Simulation summary

compound; space group; functional; remark; result
Zn3FeSe4; Pmm2; r2SCAN; -; total spin moment per formula unit 0.00 μB
Ag2BeSnTe4; I-4, No. 82; HSEsol; -; net moment 0.00 μB/formula unit
CaLaPd6; P4/mmm; BEEF-vdW; -; total magnetic moment 0.00 μB per formula unit
BaFe4O8Sr; P-31m, No. 162; LDA; not the ground state; net magnetic moment 19.29 μB/formula unit